First-principles data

triclinic O12Sc4Ti3 [No. 1] by r2SCAN (remark: signs depend on the cell's orientation) → second-order non-linear optical coefficient d22 0.16 pm/V, second-order non-linear optical coefficient d23 -0.13 pm/V, second-order non-linear optical coefficient d32 -0.09 pm/V, second-order non-linear optical coefficient d14 -0.03 pm/V
K3VO(CO3)(O2)2 [Cm] by r2SCAN (remark: signs depend on the cell's orientation) → second-order non-linear optical coefficient d11 2.56 pm/V, second-order non-linear optical coefficient d13 1.96 pm/V, second-order non-linear optical coefficient d31 1.64 pm/V, second-order non-linear optical coefficient d12 -1.07 pm/V, second-order non-linear optical coefficient d32 0.80 pm/V, second-order non-linear optical coefficient d33 -0.14 pm/V
brownmillerite GaO5ScSr2 by r2SCAN (remark: signs depend on the cell's orientation) → second-order non-linear optical coefficient d31 -1.25 pm/V, second-order non-linear optical coefficient d33 0.73 pm/V, second-order non-linear optical coefficient d32 -0.70 pm/V
cubic Bi5O12Y3 [No. 217] by r2SCAN (remark: signs depend on the cell's orientation) → second-order non-linear optical coefficient d14 3.82 pm/V